DFT results

With DFT-r2SCAN, we obtain for tetragonal AgIn2SbTe2 (space group No. 119) a volume of the conventional unit cell (12 atoms) of 414.0 Å³. Calculations on NaBeSb (space group P-6m2) with PET-OMAD-S (machine-learned potential) yield a volume of the conventional unit cell (Z = 1) of 69.07 Å³.